DFT results

With DFT (r2SCAN), we obtain for Na5Pt3B (P-62m, No. 189) a formation energy of -0.11 eV per atom.

With r2SCAN+D4, we obtain for SbBr2 (P4/nbm, No. 125) a formation energy of -0.47 eV per atom.

Calculations on RaAuBi (P63/mmc, No. 194) with r2SCAN+rVV10 yield a formation energy of -0.84 eV per atom.

Calculations on K2Cu2TiS4 (P42/mcm, No. 132) with HSEsol yield a formation energy of -1.22 eV per atom.

With DFT (PBEsol), we obtain for antiperovskite Ti3InC (Pm-3m) a formation energy of -0.63 eV per atom.

With DFT (r2SCAN), we obtain for Ba8Pt (I4/mmm, No. 139) a formation energy of -0.23 eV per atom.

With r2SCAN+rVV10, we obtain for CsCuF4 (P4/mbm, No. 127) (NSP calculation) a formation energy of -2.23 eV per atom.

Calculations on Na2SrCuH5 (I4/mcm, No. 140) with DFT (r2SCAN) yield a formation energy of -0.40 eV per atom.

With DFT (r2SCAN), we obtain for LuNi2B2 (I4/mmm, No. 139) (NSP calculation) a formation energy of -0.55 eV per atom.

With DFT (r2SCAN), we obtain for Pd8Zn (I4/mmm, No. 139) a formation energy of -0.17 eV per atom.

Calculations on AcTeBr (P4/nmm, No. 129) with DFT (r2SCAN) yield a formation energy of -2.14 eV per atom.

Calculations on LiAsF6 (Fm-3m, No. 225) with DFT (r2SCAN) yield a formation energy of -2.55 eV per atom.

With DFT (PBEsol), we obtain for RuIrCuAl (P4mm, No. 99) a formation energy of -0.17 eV per atom.

With r2SCAN+U, we obtain for CsMnF4 (Pbam, No. 55) a formation energy of -2.97 eV per atom.

In experiments on InI (Cmcm), the formation enthalpy is -27.8 kcal/mol (298 K). Calculations on InI (Cmcm, No. 63) with revPBE yield a formation energy of -0.73 eV per atom.

With DFT (r2SCAN), we obtain for RbBS8 (C2) a formation energy of -0.38 eV per atom.